{"formula": "La2ScRhO6", "sg": "P21/c", "xc": "DFT-r2SCAN", "constant-volume heat capacity at 50 K [J/(mol K)]": 33, "constant-volume heat capacity at 100 K [J/(mol K)]": 87, "constant-volume heat capacity at 200 K [J/(mol K)]": 163, "constant-volume heat capacity at 298 K [J/(mol K)]": 200, "constant-volume heat capacity at 600 K [J/(mol K)]": 235, "constant-volume heat capacity at 1000 K [J/(mol K)]": 244}
{"formula": "Bi4AuPd5", "sg": "I4", "xc": "DFT-r2SCAN", "energy above the convex hull [meV atom⁻¹]": 98, "crystal binding energy relative to isolated atoms [eV/atom]": 3.47, "electronic DOS g(E_F) [per eV per atom]": 0.41, "unenhanced Sommerfeld coefficient γ [mJ/(mol K²)]": 9.7, "crystal density [g cm⁻³]": 12.42, "formation energy E_f calculated with spin–orbit coupling (SOC) [eV/atom]": -0.121}
{"formula": "Cu4Ca2GeSi", "sg": "P-3m1", "xc": "DFT-r2SCAN", "energy above the convex hull [meV atom⁻¹]": 54, "crystal binding energy relative to isolated atoms [eV/atom]": 3.86, "electronic DOS g(E_F) [per eV per atom]": 0.30, "unenhanced Sommerfeld coefficient γ [mJ/(mol K²)]": 5.68, "crystal density [g cm⁻³]": 5.00}
{"formula": "ZrCa2S4", "sg": "Pbam", "xc": "DFT-r2SCAN", "lattice vibrational entropy at 50 K [J/(mol K)]": 17.5, "lattice vibrational entropy at 100 K [J/(mol K)]": 60.9, "lattice vibrational entropy at 200 K [J/(mol K)]": 144.9, "lattice vibrational entropy at 298 K [J/(mol K)]": 205.8, "lattice vibrational entropy at 600 K [J/(mol K)]": 322.7, "lattice vibrational entropy at 1000 K [J/(mol K)]": 410.2}
{"formula": "TaNb4S8", "sg": "P63/mmc", "xc": "DFT-r2SCAN", "energy above the convex hull [meV atom⁻¹]": 14, "crystal binding energy relative to isolated atoms [eV/atom]": 5.71, "electronic DOS g(E_F) [per eV per atom]": 0.26, "unenhanced Sommerfeld coefficient γ [mJ/(mol K²)]": 7.9, "crystal density [g cm⁻³]": 5.57, "formation energy E_f calculated with spin–orbit coupling (SOC) [eV/atom]": -1.297}
{"formula": "Nb2RaO6", "sg": "P21/c", "xc": "DFT-r2SCAN", "constant-volume heat capacity at 50 K [J/(mol K)]": 34.2, "constant-volume heat capacity at 100 K [J/(mol K)]": 79.2, "constant-volume heat capacity at 200 K [J/(mol K)]": 141.3, "constant-volume heat capacity at 298 K [J/(mol K)]": 173.7, "constant-volume heat capacity at 600 K [J/(mol K)]": 207.9, "constant-volume heat capacity at 1000 K [J/(mol K)]": 218.7}
{"formula": "Cu5Co4", "sg": "I4/mmm", "xc": "PBEsol+DMFT", "γ [mJ/(mol K²)]": 135.27}
{"formula": "FePd5Pt6", "sg": "Cmmm", "xc": "DFT-r2SCAN", "energy above the convex hull [meV atom⁻¹]": 4, "crystal binding energy relative to isolated atoms [eV/atom]": 5.07, "electronic DOS g(E_F) [per eV per atom]": 0.94, "unenhanced Sommerfeld coefficient γ [mJ/(mol K²)]": 26.5, "crystal density [g cm⁻³]": 16.32, "formation energy E_f calculated with spin–orbit coupling (SOC) [eV/atom]": -0.125}
{"formula": "CaLa4Y3S8", "sg": "R-3m", "xc": "DFT-r2SCAN", "energy above the convex hull [meV atom⁻¹]": 16, "crystal binding energy relative to isolated atoms [eV/atom]": 5.72, "electronic DOS g(E_F) [per eV per atom]": 0.52, "unenhanced Sommerfeld coefficient γ [mJ/(mol K²)]": 19.5, "crystal density [g cm⁻³]": 4.96}
{"formula": "Ir3RhLa2Si4", "sg": "P-4m2", "xc": "DFT-r2SCAN", "energy above the convex hull [meV atom⁻¹]": 21, "crystal binding energy relative to isolated atoms [eV/atom]": 6.44, "electronic DOS g(E_F) [per eV per atom]": 0.54, "unenhanced Sommerfeld coefficient γ [mJ/(mol K²)]": 12.8, "crystal density [g cm⁻³]": 10.09, "formation energy E_f calculated with spin–orbit coupling (SOC) [eV/atom]": -1.105}
{"formula": "Mn2Ac2As2O3", "sg": "I4/mmm", "xc": "DFT-r2SCAN", "energy above the convex hull [meV atom⁻¹]": 116, "crystal binding energy relative to isolated atoms [eV/atom]": 5.26, "electronic DOS g(E_F) [per eV per atom]": 0.21, "unenhanced Sommerfeld coefficient γ [mJ/(mol K²)]": 4.50, "crystal density [g cm⁻³]": 7.66, "formation energy E_f calculated with spin–orbit coupling (SOC) [eV/atom]": -2.176}
{"formula": "Zr2MgO5", "sg": "Cmcm", "xc": "a learned potential, quasi-harmonic to first order, at constant pressure, without any electrons' part, on a structure that the potential relaxed and DFT didn't", "heat capacity at constant pressure at 300 K by a learned potential [J/(mol K)]": 152.0}
{"formula": "Li4Pu3ZrS8", "sg": "R-3m", "xc": "DFT-r2SCAN", "energy above the convex hull [meV atom⁻¹]": 45, "crystal binding energy relative to isolated atoms [eV/atom]": 4.69, "electronic DOS g(E_F) [per eV per atom]": 0.48, "unenhanced Sommerfeld coefficient γ [mJ/(mol K²)]": 18.2, "crystal density [g cm⁻³]": 5.58, "formation energy E_f calculated with spin–orbit coupling (SOC) [eV/atom]": -1.851}
{"formula": "MgPtV6", "sg": "Pm-3", "xc": "PBEsol+DMFT", "γ [mJ/(mol K²)]": 40.176}
{"formula": "wurtzite BeS", "sg": "P63mc", "experimental value": "BeS (F-43m): heat capacity 34.1 J/(mol K) (298 K)", "xc": "DFT-r2SCAN", "constant-volume heat capacity at 50 K [J/(mol K)]": 2.2, "constant-volume heat capacity at 100 K [J/(mol K)]": 10.6, "constant-volume heat capacity at 200 K [J/(mol K)]": 26.6, "constant-volume heat capacity at 298 K [J/(mol K)]": 36.0, "constant-volume heat capacity at 600 K [J/(mol K)]": 45.6, "constant-volume heat capacity at 1000 K [J/(mol K)]": 48.2}
{"formula": "PuCu2Tl2Se4", "sg": "C2/m", "xc": "r2SCAN+rVV10", "energy above the convex hull [meV atom⁻¹]": 0.0, "crystal binding energy relative to isolated atoms [eV/atom]": 3.86, "electronic DOS g(E_F) [per eV per atom]": 0.34, "unenhanced Sommerfeld coefficient γ [mJ/(mol K²)]": 7.29, "crystal density [g cm⁻³]": 8.31, "formation energy E_f calculated with spin–orbit coupling (SOC) [eV/atom]": -0.782}
{"formula": "Al2Ni4TiHf", "sg": "P4/mmm", "xc": "DFT-r2SCAN", "energy above the convex hull [meV atom⁻¹]": 10, "crystal binding energy relative to isolated atoms [eV/atom]": 5.24, "electronic DOS g(E_F) [per eV per atom]": 0.69, "unenhanced Sommerfeld coefficient γ [mJ/(mol K²)]": 12.96, "crystal density [g cm⁻³]": 8.13, "formation energy E_f calculated with spin–orbit coupling (SOC) [eV/atom]": -0.636}
{"formula": "La3RuSn", "sg": "Pm-3m", "case": "at 2 GPa", "xc": "PBEsol+DMFT", "γ [mJ/(mol K²)]": 6.850}
{"formula": "Sc3NbPt12", "sg": "P4/mmm", "xc": "DFT-r2SCAN", "energy above the convex hull [meV atom⁻¹]": 0.0, "crystal binding energy relative to isolated atoms [eV/atom]": 6.45, "electronic DOS g(E_F) [per eV per atom]": 0.46, "unenhanced Sommerfeld coefficient γ [mJ/(mol K²)]": 17.1, "crystal density [g cm⁻³]": 16.95, "formation energy E_f calculated with spin–orbit coupling (SOC) [eV/atom]": -1.002}
{"formula": "PdRu2Zr3", "sg": "P4/mmm", "xc": "DFT-r2SCAN", "energy above the convex hull [meV atom⁻¹]": 43, "crystal binding energy relative to isolated atoms [eV/atom]": 6.29, "electronic DOS g(E_F) [per eV per atom]": 0.73, "unenhanced Sommerfeld coefficient γ [mJ/(mol K²)]": 10.32, "crystal density [g cm⁻³]": 9.08}
{"formula": "mcbirneyite (V2Cu3O8)", "case": "element: O", "xc": "harmonic phonons (r2SCAN+U, with PBEsol+U's Born charges)", "r2SCAN+U top-to-bottom frequency ratio of the first phonon gap (1 if gapless)": 1.07, "zero-point energy (r2SCAN+U) [meV atom⁻¹]": 70.9, "lattice vibrational entropy at 298 K from r²SCAN+U harmonic phonons [J/(mol K)]": 263, "vibrational heat capacity C_v at 298 K from r2SCAN+U harmonic phonons [J/(mol K)]": 240, "centroid of the O partial vibrational DOS (r2SCAN+U) [1/cm]": 447, "r2SCAN+U mean force constant of O [N/m]": 249}
{"formula": "Fe3Co4Ge2", "sg": "P-3m1", "xc": "DFT-r2SCAN", "constant-volume heat capacity at 50 K [J/(mol K)]": 30.6, "constant-volume heat capacity at 100 K [J/(mol K)]": 112.5, "constant-volume heat capacity at 200 K [J/(mol K)]": 184.5, "constant-volume heat capacity at 298 K [J/(mol K)]": 205.2, "constant-volume heat capacity at 600 K [J/(mol K)]": 219.6, "constant-volume heat capacity at 1000 K [J/(mol K)]": 222.3}
{"formula": "amorphous 58Bi2O3·42Nb2O5", "xc": "r2SCAN+rVV10", "remark": "a learned potential made the glass", "lattice vibrational entropy at room temperature [k_B per atom]": 2.97, "zero-point energy [meV atom⁻¹]": 59.9}
{"formula": "Ag2SrBaSb2", "sg": "P-3m1", "xc": "DFT-PBEsol", "third-law entropy at 298.15 K [J/(mol K)]": 279.06}